[r²SCAN] Sr3Ge2N2(20-1) surface in P21/m, Sr-terminated, with Sr and Ge beneath: out-of-plane displacement of outer strontium atoms (positive away from the slab centre) = -0.06 angstrom
[r2SCAN shifted to the HSE06 gap] KPuGeO5 in C2/c: n(589 nm) nearly ⊥ bc = 2.02, b-axis refractive index at 589 nm = 2.05, refractive index n for 589 nm light polarised at 4° to the c axis = 2.30
[LDA] Zn3Hg5Se4Te4 in P3m1, ordering with Cm symmetry, 50% of pairs unlike (remark: doubtful: it includes the strain energy of another functional's geometry): formation energy per atom = -0.27 eV/atom
[HSE06] Sr2ZnSbP in P21/m, C(Sb): (−/0) defect level above the top of the valence band = 0.01 eV, (−/0) defect level below the bottom of the conduction band = 0.98 eV
[r²SCAN] ZnAl2Se3S in P1: stiffness matrix element C24 = 2.8 GPa, stiffness matrix element C25 = -0.1 GPa, stiffness matrix element C26 = 1.3 GPa, stiffness matrix element C34 = 2.7 GPa, stiffness matrix element C35 = -3.2 GPa, stiffness matrix element C36 = 0.4 GPa
[r²SCAN] BeCdSi2P4 in I-4: vibrational free energy F_vib at T = 50 K = 58 meV atom⁻¹, vibrational free energy F_vib at T = 100 K = 56 meV atom⁻¹, vibrational free energy F_vib at T = 200 K = 46 meV atom⁻¹, vibrational free energy F_vib at T = 298 K = 29 meV atom⁻¹, vibrational free energy F_vib at T = 600 K = -64 meV atom⁻¹, vibrational free energy F_vib at T = 1000 K = -244 meV atom⁻¹
[r²SCAN] SrVOSe2(001) surface in C2/m, Se-terminated, with V beneath: work function Φ = 5.61 eV
[PBEsol] Au8InSn2 in C2/m, -0.75% (001) biaxial strain: mean density of states in a window of roughly ±0.4 eV centred on EF = 0.335 states/eV per atom, strain energy = 0.667 meV atom⁻¹, mean biaxial stress (tension positive) = -0.272 GPa